Simulation summary

| Crystal | Space group | System | Functional | S at carrier concentration 1e+18 cm⁻³ and T = 600 K [uV/K] | S at carrier concentration 1e+19 cm⁻³ and T = 600 K [uV/K] | S at carrier concentration 1e+20 cm⁻³ and T = 600 K [uV/K] |
|---|---|---|---|---|---|---|
| Zn3BeSe4 | I-42m | electrons | r²SCAN + spin-orbit coupling | -352 | -168 | -52 |